DFT results

monoclinic copper silver selenide [C2/m, No. 12] was studied in r²SCAN+rVV10, where its conventional cell volume (12 atoms) equals 229.2 Å³. tetragonal Au2YGe2 [I4/mmm, No. 139] was studied in r²SCAN+SOC, where its conventional cell volume (10 atoms) equals 196.6 Å³. CdHgSSe [R3m] was studied in DFT (PBE), where its conventional cell volume (hexagonal axes) equals 340.9 Å³ and its number of atoms in the cell equals 12. Within WC, rhombohedral NaNGeO [R3m, No. 160] is found to have a conventional cell volume (hexagonal axes, 12 atoms) of 211.9 Å³. rhombohedral cesium hexafluorobromate [R-3m, No. 166] was studied in DFT (PBEsol), where its conventional cell volume (hexagonal axes, 24 atoms) equals 444.2 Å³ and its volume per atom equals 18.51 Å³. SnGe4SiN8 [R3m] was studied in SCAN+rVV10, where its conventional cell volume (hexagonal axes) equals 425.5 Å³ and its number of formula units Z equals 3. Within r2SCAN meta-GGA, orthorhombic PdK2H2 [Fdd2, No. 43] is found to have a conventional cell volume (Z = 8) of 958.0 Å³. Within r²SCAN+rVV10, monoclinic GaSr3NaSbAsTe2 [P2_1/c, No. 14] is found to have a conventional cell volume (36 atoms) of 1149 Å³. potassium nitrate phase II was studied in DFT-LDA, where its conventional cell volume (Z = 4) equals 279.2 Å³ and its volume per atom equals 13.96 Å³. double perovskite ReCrCa2O6 was studied in r²SCAN+U, where its conventional cell volume (20 atoms) equals 224.4 Å³ and its volume per atom equals 11.22 Å³. D019 Ti3In [P63/mmc] was studied in PET-OMAD-S (machine-learned potential), where its conventional cell volume (8 atoms) equals 139.7 Å³. Co4GeSi3 [R3] was studied in PET-OMat-S (machine-learned potential), where its conventional cell volume (hexagonal axes) equals 270.2 Å³ and its number of atoms in the cell equals 24. ScAlPAs [Cc] was studied in HSE06 hybrid DFT, where its conventional cell volume equals 389.5 Å³, its number of atoms in the cell equals 16 and its volume per atom equals 24.35 Å³. Within DFT (PBE), trigonal CoAuAs2 [P-3m1, No. 164] is found to have a conventional cell volume of 68.22 Å³, a number of atoms in the cell of 4 and a volume per atom of 17.05 Å³. Within WC, orthorhombic VNbTi2O8 [C222, No. 21] is found to have a conventional cell volume of 280.2 Å³ and a number of atoms in the cell of 24. Within r²SCAN+rVV10, hexagonal thallium iodide [P6_3/mmc, No. 194] is found to have a conventional cell volume of 210.6 Å³ and a number of atoms in the cell of 4. monoclinic CuBiO2 [P2_1/m, No. 11] was studied in HSE06 hybrid DFT, where its conventional cell volume (8 atoms) equals 134.8 Å³. tetragonal AlNi2Se2 [I4/mmm, No. 139] was studied in WC, where its conventional cell volume (Z = 2) equals 166.7 Å³. Within PET-OMat-S (machine-learned potential), rhombohedral silver indium sulfide [R3m, No. 160] is found to have a conventional cell volume (hexagonal axes, 12 atoms) of 306.0 Å³ and a volume per atom of 25.50 Å³. Within r2SCAN meta-GGA, rhombohedral Al4InPAs4 [R3m, No. 160] is found to have a conventional cell volume (hexagonal axes) of 702.1 Å³, a number of formula units Z of 3 and a volume per atom of 23.40 Å³. cubic WBaO3 [Pm-3m, No. 221] was studied in DFT (PBEsol), where its conventional cell volume (Z = 1) equals 64.84 Å³ and its volume per atom equals 12.97 Å³. Within WC, ZrSi2 [Cmcm] is found to have a conventional cell volume of 198.4 Å³ and a number of formula units Z of 4. Within PET-OMAD-S (machine-learned potential), monoclinic barium selenite [P2_1/m, No. 11] is found to have a conventional cell volume of 171.4 Å³ and a number of formula units Z of 2. hexagonal NiPdCo2 [P-6m2, No. 187] was studied in DFT (PBE), where its conventional cell volume equals 48.83 Å³ and its number of formula units Z equals 1. rhombohedral CsNCO [R3m, No. 160] was studied in vdW-DF2, where its conventional cell volume (hexagonal axes) equals 330.9 Å³ and its number of formula units Z equals 3. TiTa [P4/nmm] was studied in r2SCAN meta-GGA, where its conventional cell volume equals 71.28 Å³ and its number of atoms in the cell equals 4. Within HSE06 hybrid DFT, PtB [I41/amd] is found to have a conventional cell volume of 172.5 Å³ and a number of formula units Z of 8. Within r²SCAN+rVV10, rhombohedral Sn4Cu2Pd [R-3m, No. 166] is found to have a conventional cell volume (hexagonal axes, Z = 3) of 421.9 Å³. Within EAM (force field), tetragonal Ni4PtCo4 [I4/mmm, No. 139] is found to have a conventional cell volume (Z = 2) of 202.6 Å³. Within vdW-DF-cx, orthorhombic GaLuTe3 [Cmc2_1, No. 36] is found to have a conventional cell volume (Z = 4) of 655.4 Å³ and a volume per atom of 32.77 Å³. hexagonal LaHTe [P-6m2, No. 187] was studied in r2SCAN meta-GGA, where its conventional cell volume equals 69.33 Å³ and its number of atoms in the cell equals 3. stillwellite-type strontium borophosphate was studied in r2SCAN meta-GGA, where its conventional cell volume equals 278.2 Å³ and its number of atoms in the cell equals 24.